DFT results

r2SCAN meta-GGA run on Hf₃SnC (No. 63) (remark: metallic, and in good metals electrons carry most of the heat) finished: Wiedemann–Franz estimate of κ_e at T = 300 K = 26 W m⁻¹ K⁻¹, B/G = 1.74, longitudinal wave velocity = 4.58 km/s, shear wave velocity = 2.61 km/s, mean sound velocity v_m = 2.90 km/s, θ_D = 329 K, minimum lattice thermal conductivity = 0.79 W m⁻¹ K⁻¹
r2SCAN meta-GGA run on PrMgPb (No. 139) finished: V/N = 28.6 Å³/atom
r2SCAN meta-GGA run on NbCrMnAl (No. 216) finished: NN Cr–Al separation = 2.62 angstrom, NN Nb–Cr separation = 2.62 angstrom, NN Nb–Mn separation = 2.62 angstrom
r2SCAN meta-GGA run on AgPdSe₄ (No. 10) finished: V_zz at the Ag nucleus = 9.75 ×10²¹ V/m², electric field gradient asymmetry η at the silver nucleus = 0.24